We ran r2SCAN+U on triclinic Fe₃NaO₁₂V₃ in P1 and found that its net magnetic moment is 0.00 μB per atom. When orthorhombic Al₄PtTh in Cmcm is calculated with r2SCAN meta-GGA, the net magnetic moment is 0.00 μB per atom. We ran HSEsol on cubic O₆Sc₃Y in Ia-3 and found that its net magnetic moment is 0.00 μB per atom. When monoclinic BiMn₂Na₃O₆ in C2/m is calculated with r2SCAN meta-GGA, the net magnetic moment is 0.00 μB per atom. We ran r2SCAN meta-GGA on cubic O₆PtRa₂Sc in Fm-3m and found that its net magnetic moment is 0.10 μB per atom. When cubic Au₃Gd₃Sb₄ in I-43d is calculated with r2SCAN+rVV10, the net magnetic moment is 0.00 μB per atom. When cubic FrSe₃U in Pm-3m is calculated with r2SCAN+rVV10, the net magnetic moment is 0.00 μB per atom. We ran r2SCAN meta-GGA on rhombohedral CRe₂ in R3m and found that its net magnetic moment is 0.00 μB per atom.